Formula  Space group  Method  Remark  Calculated E_g [eV]
Ga2S2Se  No. 166  HSE06+D3(BJ)  doubtful  0.34